tetragonal Pb$_3$Sc$_2$O$_6$ (space group #139) | HSE06 | formation energy -2.07 eV atom⁻¹
rhombohedral SmZnPO (space group #166), absolute temperature 600 K | r²SCAN | phonon thermal conductivity 4.3 W/mK | lattice thermal conductivity κ$_{pure}$ of isotopically pure material 4.4 W/mK | lattice thermal conductivity κ$_L$ for 100 nm grains 2.9 W/mK | thermal diffusivity α (lattice only) 1.8 mm²/s | ρc_v 2.33 MJ/(m³ K) | heat-capacity-weighted anharmonic phonon linewidth as a percentage of frequency 4.0